InBi3 (I-42d) was studied in r²SCAN+rVV10, where its unit-cell volume equals 501.9 Å³ and its number of atoms in the cell equals 16.
Within optB88-vdW, C-type lanthanum(III) oxide is found to have a unit-cell volume of 1474 Å³, a number of atoms in the cell of 80 and a volume per atom of 18.42 Å³.
Within r2SCAN meta-GGA, ScIn2AlN4 (P-42m) is found to have a unit-cell volume (8 atoms) of 110.7 Å³.
Li3BN2 (P42/mnm) was studied in r²SCAN+rVV10, where its unit-cell volume equals 110.2 Å³, its number of atoms in the cell equals 12 and its volume per atom equals 9.180 Å³.
nickel monophosphide (NiP) (Cmcm) was studied in r2SCAN meta-GGA, where its unit-cell volume equals 97.08 Å³ and its number of formula units Z equals 4.
Within r²SCAN+rVV10, MgCdSe2 (Cmmm) is found to have a unit-cell volume (16 atoms) of 455.0 Å³.
Ge4SSe2Te (Pmm2) was studied in WC, where its unit-cell volume equals 186.3 Å³ and its number of formula units Z equals 1.
cadmium selenide (CdSe) (Fm-3m) was studied in r²SCAN+rVV10, where its unit-cell volume (8 atoms) equals 180.9 Å³.
Within r2SCAN meta-GGA, TiV4W (F-43m) is found to have a unit-cell volume (Z = 4) of 342.7 Å³.
Within r2SCAN meta-GGA, Sc2TiSi (I4/mmm) is found to have a unit-cell volume (8 atoms) of 149.2 Å³ and a volume per atom of 18.65 Å³.
Within r2SCAN meta-GGA, Na2Ge3P3 (C2/m) is found to have a unit-cell volume (Z = 4) of 723.2 Å³.
BiCdO2I (Amm2) was studied in r²SCAN+rVV10, where its unit-cell volume (10 atoms) equals 214.7 Å³.
Within PBE+D3(BJ), Sn2TiS3Se3 (P3m1) is found to have a unit-cell volume of 202.9 Å³, a number of formula units Z of 1 and a volume per atom of 22.55 Å³.
Within r2SCAN meta-GGA, LaAlSiO5 (C2/c) is found to have a unit-cell volume of 366.3 Å³ and a number of atoms in the cell of 32.
CaCoRuAs2 (I-4m2) was studied in r2SCAN meta-GGA, where its unit-cell volume equals 176.8 Å³ and its number of formula units Z equals 2.
Within r2SCAN meta-GGA, ZrFe4Si2 (Cmmm) is found to have a unit-cell volume (14 atoms) of 190.7 Å³.